First-principles data

PBEsol+DMFT run on Y₂FeC in Immm, #71 finished: γ = 14.048 mJ/(mol K²)
PBEsol+DMFT run on Hf₆NiGa₂ in P-62m, #189, -1% uniaxial deformation along [0001] finished: γ = 23.067 mJ/(mol K²)
PBEsol+DMFT run on WPd₂Au in R-3m, #166 finished: γ = 7.384 mJ/(mol K²)
PBEsol+DMFT run on V₂Ga, slab model of the (110) surface, ~11 Å thick, outermost Ga replaced by Al finished: γ = 17.103 mJ/(mol K²)
PBEsol+DMFT run on TiPtSi₂ in Pmn2₁, #31 finished: γ = 3.448 mJ/(mol K²)
PBEsol+DMFT run on VTa in P4/nmm, #129 finished: γ = 9.636 mJ/(mol K²)
PBEsol+DMFT run on ZrNbMoN3 in P6322 finished: γ = 4.626 mJ/(mol K²)
PBEsol+DMFT run on Ta₂IrCo₃ in R-3m, #166 finished: γ = 38.412 mJ/(mol K²)
PBEsol+DMFT run on RuCoNi₂Si₈ in R-3m, #166, at 3 GPa finished: γ = 7.24 mJ/(mol K²)
PBEsol+DMFT run on ScTaNi₄Ga₂ in P-6m2, #187 finished: γ = 13.640 mJ/(mol K²)
PBEsol+DMFT run on Ba₄CuAgSc₂O₈ in I4/mmm, #139 finished: γ = 6.16 mJ/(mol K²)
PBEsol+DMFT run on LuScTi4Co6 in I4/mmm, at 5 GPa finished: γ = 48.58 mJ/(mol K²)